DFT results

cristobalite-type boron arsenate, at 10 GPa by PBEsol → lowest optical phonon at the zone centre (negative if imaginary) 243.6 cm⁻¹, mean lattice thermal conductivity at 300 K 31.47 W/(m K), lattice thermal conductivity across the c axis at 300 K 29.55 W/(m K), lattice thermal conductivity along the c axis at 300 K 35.30 W/(m K), mean lattice thermal conductivity at 300 K with a single isotope of each element 31.58 W/(m K)
KAgRe2O8 (I-4) by r2SCAN+rVV10 → volume 14.8 Å³ per atom